Task: estimate the RPA@r²SCAN result for Ru2C (No. 58).
Answer: enthalpy of formation 0.36 eV per atom